Calculated properties

Q: What does r²SCAN give for MgZn17In [R3m]?
A: The average volume per atom is 15.7 Å3/atom.

Task: estimate the r²SCAN result for Sc₂Zn₄Al₃ [Cmce].
Answer: bulk resistivity times mean free path along the axis where the product is largest 24.2 ×10⁻¹⁶ Ω m²

Q: What does PBEsol give for NaMoCl₆ [R3̄] (under uniaxial strain of +1% in the [0001] direction)?
A: The average volume per atom is 24.9 Å3/atom.

Task: estimate the HSE06 result for half-Heusler TiNiGe.
Answer: electron effective mass 0.64 m0

Task: estimate the AM05 result for Au₂HgGeTe₄ [I4̄2m] (under uniaxial strain of +1% in the [100] direction).
Answer: calculated E_gap 0.00 eV

Task: estimate the r²SCAN result for Ta₃Mn₄Al [P4/mmm].
Answer: free-carrier plasma energy without interband screening 3.57 eV, minimum unscreened plasma energy over polarizations 1.67 eV, ħω of the lowest plasmon 20.70 eV, solar absorptance αs (opaque) 43 %, T_lum (film thickness 10 nm) 17 % and bandwidth of hyperbolic dispersion 0.00 eV

Task: estimate the r²SCAN result for ZrCoSn [P6̄2m].
Answer: G 78 GPa and Young's modulus of elasticity 197 GPa

Task: estimate the r²SCAN result for TbAuAl [Pnma].
Answer: mean atoms-in-molecules (AIM) basin volume for Tb 17.5 Å³, mean atoms-in-molecules (AIM) basin volume for Au 33.5 Å³ and mean atoms-in-molecules (AIM) basin volume for Al 11.4 Å³

Q: What does r²SCAN give for PuPdGa [P6₃/mmc]?
A: The Pd–Ga nearest-neighbor distance is 2.62 Å and the Pu–Pd nearest-neighbor distance is 3.12 Å.

Task: estimate the r2SCAN shifted to the HSE06 gap result for Gd₂Zr₂O₅Se₂ [I4/mmm].
Answer: calculated E_onset − Eg 0.31 eV, photon energy hν at the 10 per micron onset of direct absorption 4.03 eV, direct optical absorption coefficient α at λ = 589 nm 0.00 per μm and ideal PCE at 0.5 μm absorber thickness (direct transitions only) 4.8 %

Q: What does r²SCAN give for Ni₄RuPt₃ [C2/m]?
A: The formation enthalpy is -0.04 eV/atom.

Q: What does r²SCAN give for Fe₃Co₄ [R3̄]?
A: The average volume per atom is 11.3 Å3/atom.

Q: What does MACE-MPA-0+D3(BJ) (machine-learned potential) give for Cd₂SiS₄ [I4̄2m]?
A: The average volume per atom is 23.8 Å3/atom.

Q: What does r2SCAN+DMFT at 600 K with no U on the anions, paramagnetic, at long wavelengths give for NdCrO3 [Pnma]?
A: The zero-frequency electronic refractive index n(0) within DMFT is 2.293.

Q: What does r²SCAN give for HfRuPtAl [I4̄m2]?
A: The G is 97.1 GPa, the Young's modulus of elasticity is 253 GPa, the lateral contraction ratio ν is 0.30, the density is 13.3 g cm⁻³, the bulk modulus is 212 GPa and the universal anisotropy index A^U is 0.47.

Q: What does r2SCAN+U give for Mg₇NiO₈ [P4/mmm]?
A: The average volume per atom is 9.3 Å3/atom.

Q: What does r²SCAN give for Pd₂Al₁₃ [P1̄]?
A: The intensity reflection coefficient at 450 nm is 77 %, the intensity reflection coefficient at 550 nm is 77 %, the intensity reflection coefficient at 633 nm is 79 % and the intensity reflection coefficient at 650 nm is 80 %.

Task: estimate the r2SCAN+rVV10 result for Ag(001) on Sr2TiO4(001) (K2NiF4 structure).
Answer: interface distance d_int 2.65 Å

Q: What does r²SCAN give for Ca₄SbAsO [I4mm] (for T = 300 K)?
A: The lattice contribution to the thermal conductivity is 3.5 W/mK, the monoisotopic lattice thermal conductivity is 3.5 W/mK, the lattice thermal conductivity at a grain size of 100 nm is 2.4 W/mK, the phononic thermal diffusivity is 2.2 mm²/s, the constant-volume volumetric heat capacity ρc_v is 1.58 MJ/(m³ K) and the heat-capacity-weighted relative anharmonic linewidth (% of phonon frequency) is 2.0.

Task: estimate the r²SCAN result for BVO [Pbcn].
Answer: Fröhlich α (holes) 3.69, hole-polaron binding energy Eb 160 meV, m_pol (holes) 3.4 m0 and averaged LO-phonon energy ELO 41 meV

Q: What does r2SCAN+rVV10 shifted to the HSE06 gap give for RbAuPuS₃ [Cmcm]?
A: The calculated E_onset − Eg is 0.16 eV, the photon energy hν at the 10 per micron onset of direct absorption is 1.67 eV, the direct optical absorption coefficient α at λ = 589 nm is 32 per μm and the ideal PCE at 0.5 μm absorber thickness (direct transitions only) is 27.7 %.

Q: What does r2SCAN+SOC give for Mn₅Rh₆Sb [Immm]?
A: The Sb orbital magnetic moment (spin quantization axis along b) is 0.003 Bohr magnetons and the Sb orbital magnetic moment (spin quantization axis along c) is 0.002 Bohr magnetons.

Q: What does r2SCAN+U give for Na₄CoCr₃O₈ [C2/m]?
A: The distance to the convex hull is 8 meV atom⁻¹ and the density is 4.52 g cm⁻³.

Q: What does r2SCAN+U give for Rb₂CrU₃O₁₂ [R3̄m]?
A: The abs(m_spin) on Cr (SOC) is 1.72 Bohr magnetons and the total ms (with SOC) is 2.01 μB per formula unit.

Q: What does r²SCAN give for ZrFeCoSi₂ [I4̄m2]?
A: The number of electrons in occupied 4d states per Zr atom is 3.0, the DOS-weighted average of E − EF over occupied Zr 4d states is -2.73 eV, the number of electrons in occupied 3d states per Fe atom is 7.1, the DOS-weighted average of E − EF over occupied Fe 3d states is -1.76 eV, the number of electrons in occupied 3d states per Co atom is 8.0 and the DOS-weighted average of E − EF over occupied Co 3d states is -2.11 eV.

Q: What does r2SCAN+rVV10 give for orthorhombic ScAlN₂(010) [wurtzite (10-10)] deposited on cubic BaSnO₃(110)?
A: The interface separation energy is 1.72 J m-2, the shortest nearest-neighbour distance across the interface is 2.18 Å and the interface dipole is -0.997 eV.

Task: estimate the r²SCAN result for CaIr₂B₂ [Fddd].
Answer: second-order elastic constant C44 68.8 GPa, second-order elastic constant C55 93.7 GPa and second-order elastic constant C66 88.0 GPa

Q: What does r2SCAN with HSE06 band edges give for interstitial H in KNaLaNbO5 [P4/nmm] (in the growth that favours it most)?
A: The defect formation energy with EF halfway between the VBM and CBM is 0.60 eV.

Task: estimate the r2SCAN+SOC result for K₂NaMnF₆ [I4/mmm].
Answer: Mn orbital magnetic moment (spin quantization axis along c) -0.027 Bohr magnetons

Q: What does HSE06 give for the (10-11) surface of NiF3 [R-3] (ending in F over Ni, from the bulk band edges) (remark: The electron affinity lies outside the usual range, so it may be wrong)?
A: The CBM depth below vacuum is 8.18 eV.

Q: What does r²SCAN give for Mg4Al6O13 [I-43m]?
A: The average volume per atom is 12.4 Å3/atom.

Q: What does r2SCAN+U give for CaAg₂CoF₆ [P2₁/c]?
A: The EFG Vzz (Ag) is -3.21 ×10²¹ V/m², the silver electric field gradient (EFG) asymmetry parameter is 0.71, the EFG Vzz (Ca) is 0.81 ×10²¹ V/m², the calcium electric field gradient (EFG) asymmetry parameter is 0.07, the unsigned quadrupole coupling constant (QCC) of Ca is 0.799 MHz and the highest pure quadrupole resonance frequency of calcium is 0.171 MHz.